Simulation summary

* ZnSnAs2(110)/AlInAs2(112) [zincblende (110)] heterojunction, lattice match 2: hybrid DFT (HSE06) (remark: not checked against measurements) valence offset (film less substrate) 0.25 eV, conduction offset (film less substrate) -0.50 eV
* I-42d ZnSiAs2(110) on I-42d CuInS2(110): r2SCAN+rVV10 with HSE06 band edges (remark: not checked against measurements) valence offset (film less substrate) 0.52 eV, conduction offset (film less substrate) 1.02 eV
* cubic CdSe(100)/GdInO3(10-10) heterojunction: r2SCAN+rVV10 with HSE06 band edges (remark: 4f levels left out) valence offset (film less substrate) 1.40 eV, conduction offset (film less substrate) -0.75 eV
* AlInP2(112) [zincblende (110)]/BaSnO3(110) heterojunction, lattice match 3: r2SCAN+rVV10 with HSE06 band edges valence offset (film less substrate) 2.83 eV, conduction offset (film less substrate) 2.43 eV